First-principles data

Formula & Symmetry & System & Functional & Remark & Result \\
\hline
C₇H₆K₃N₃O₄PbS₃ & P2₁/m & - & r²SCAN+rVV10 & - & field gradient Vzz (Pb) -16.5 ×10²¹ V/m²; field gradient's asymmetry (Pb) 0.60 \\
InSeF & P6₃mc & - & SevenNet-0 (machine-learned potential) & - & lowest optical phonon at the zone centre (negative if imaginary) 40.14 cm⁻¹ \\
Y₃Co₇Si₂ & R3̄m & - & r²SCAN & - & volume 14.6 Å³ per atom \\
Mg₅Ag & P6̄2m & - & r²SCAN & - & resistivity times mean free path along worst axis 16.8 ×10⁻¹⁶ Ω m² \\
Ca₃N & R3̄c & - & r²SCAN & the magnetic order is undecided & magnetic moment 0.19 μB per atom \\
Zn₂SiTe₄ & I4̄2m & - & HSE06 with spin–orbit coupling & - & undoped conductivity over relaxation time (900 K) 0.00017 ×10¹⁸ per Ω m s \\
a-Ti₀.₄₉Ta₀.₂₃Ge₀.₂Nb₀.₀₈O₂.₁₆ & - & - & r²SCAN+rVV10 & a learned potential made the glass; this method failed its lab check; its conductivities tend to be low & Allen-Feldman thermal conductivity (100 K) 0.411 W/(m K); Allen-Feldman thermal conductivity (150 K) 0.572 W/(m K); Allen-Feldman thermal conductivity (200 K) 0.687 W/(m K); Allen-Feldman thermal conductivity (250 K) 0.771 W/(m K); Allen-Feldman thermal conductivity (400 K) 0.916 W/(m K); Allen-Feldman thermal conductivity (500 K) 0.964 W/(m K) \\
Hf2Ta2C3 & I4/mmm & - & HSE & doubtful: it includes the strain energy of another functional's geometry & formation energy -0.75 eV per atom \\
NiAlON & P4/nmm & - & r²SCAN & - & colour CIELAB (L*) 67; colour CIELAB (a*) -8; colour CIELAB (b*) 6; colour CIELAB (C*) 10 \\
RuPtO4 & Cmmm & - & HSE & doubtful: the run may have ended in a false, metastable or unconverged electronic or spin state & lowest optical phonon at the zone centre (negative if imaginary) -1302 cm⁻¹ \\
CuHg2InS4 & Pmn21 & at 300 K & r²SCAN & - & median free path (heat carriers) 12 nm; median speed (heat carriers) 1.5 km/s; median lifetime (heat carriers) 12 ps \\
Lu₅Ni₂In₄ & Pbam & - & r²SCAN & - & mean Bader basin volume (Lu) 16.5 Å³; mean Bader basin volume (Ni) 20.6 Å³; mean Bader basin volume (In) 29.0 Å³ \\